Calculated properties

| Crystal | Space group | Theory | Result |
|---|---|---|---|
| KTlGeCl6 | F-43m | LDA+SOC | unit-cell volume 833.1 Å³; number of formula units Z 4 |
| MgZn4O5 | Cm | DFT (PBE) | cell volume 246.9 Å³; number of formula units Z 2; volume per atom 12.34 Å³ |